DFT results

compound, space group, functional, result
hexagonal Li3P, "P6/mmm, No. 191", PET-OMat-S (machine-learned potential), unit cell volume 78.68 Å³; number of atoms in the cell 4
tetragonal Ca3Cu2(CN2)N2, "P-4m2, No. 115", DFT (r2SCAN), unit cell volume (10 atoms) 146.4 Å³; volume per atom 14.64 Å³
tetragonal Cu2ZrO3, "I4/mmm, No. 139", DFT (r2SCAN), volume of the unit cell (Z = 4) 322.1 Å³
cubic LuNbO4, "F-43m, No. 216", DFT (r2SCAN), conventional cell volume 739.5 Å³; number of formula units Z 4
tetragonal Al5PSb4, "I-4, No. 82", PET-MAD-S 1.6 (machine-learned potential), volume of the conventional unit cell 548.7 Å³; number of formula units Z 2
K2MnIn2O6, C2/m, r²SCAN+U, unit cell volume (Z = 2) 319.9 Å³
cubic LaZn, "Pm-3m, No. 221", DFT-PBEsol, unit-cell volume (2 atoms) 50.16 Å³; volume per atom 25.08 Å³
rhombohedral TaNb3S8, "R3m, No. 160", DFT (LDA), unit cell volume (hexagonal axes) 651.3 Å³; number of formula units Z 3